DFT results

crystal & symmetry & theory & remark & total magnetic moment per formula unit [μB] \\
\hline
NaMnVSe$_3$ & P2$_1$/m & r2SCAN meta-GGA & - & 0.00 \\
LiSbF$_4$ & I4$_1$/a & r2SCAN+rVV10 & - & 0.00 \\
CrTiNbO6 & P42nm & r2SCAN+U+rVV10 & - & 0.00 \\
RhPd$_3$H$_4$ & Pm-3m & DFT (PBEsol) & - & 0.00 \\
D019 Fe$_3$Ga & P6$_3$/mmc & MS-PBEl & - & 6.76 \\
Co2Ta9S6 & P-62m & r2SCAN+rVV10 & - & 0.00 \\
K2TcCl6 & Fm-3m & r2SCAN meta-GGA & - & 0.00 \\
Li$_4$NpO$_5$ & I4/m & r2SCAN meta-GGA & - & 0.00 \\
BaIrAl$_3$ & Imma & r2SCAN+rVV10 & - & 0.00 \\
La2NH & R-3m & r2SCAN meta-GGA & - & 0.00 \\
Ti10VBi5 & I422 & r2SCAN meta-GGA & - & 0.00 \\
NbCo$_4$Pt & F-43m & DFT-LDA & - & 3.87 \\
NaRuO$_3$ & Fd-3m & r2SCAN meta-GGA & - & 0.00 \\
SnReSe$_4$ & P2/m & DFT (PBE) & doubtful: the run may have ended in a false, metastable or unconverged electronic or spin state; another spin order may be lower & 0.98 \\
BaPtSe$_2$ & Cmcm & r2SCAN+rVV10 & - & 0.00 \\
Si$_3$I$_3$Cl$_5$ & P1 & rev-vdW-DF2 & - & 0.00 \\
ZnSb$_3$O$_8$ & Immm & r2SCAN meta-GGA & - & 0.00 \\
Ni$_5$Al$_6$O$_8$(AsO$_4$)$_4$ & C2/m & r2SCAN+U & the magnetic order is undecided & 2.00 \\
ZnGeN$_2$ & P-4m2 & HSE06 hybrid DFT & - & 0.00 \\
Mn$_2$Se$_2$S & Fddd & r2SCAN meta-GGA & - & 8.0 \\
BeGeO$_3$ & C2/m & r2SCAN meta-GGA & - & 0.00 \\
CoNi$_3$Cu$_2$ & P-3m1 & r2SCAN meta-GGA & - & 3.80 \\
CsAgZrS3 & P21/m & r2SCAN meta-GGA & - & 0.00 \\
CsAlO$_2$ & P6$_3$mc & DFT (PBE) & - & 0.00 \\
CoOs$_3$ & Pm-3m & r2SCAN meta-GGA & - & 0.00 \\
Cr$_3$PbP & P-42$_1$m & r2SCAN+rVV10 & doubtful; another spin order may be lower & 0.76 \\
CuHgInTe$_3$ & C222$_1$ & r2SCAN meta-GGA & - & 0.00 \\
HfTiCl$_6$ & P-31c & r2SCAN+U+rVV10 & - & 0.00 \\
FeCo3 & P63/mmc & AM05 & - & 7.38 \\
Mn$_2$MoN & P-6m2 & r2SCAN meta-GGA & another spin order may be lower & 4.12 \\
CaPbTeO$_6$ & P312 & r2SCAN+rVV10 & - & 0.00 \\
MnFe$_2$PtPd$_2$ & P-1 & r2SCAN meta-GGA & another spin order may be lower & 11.24 \\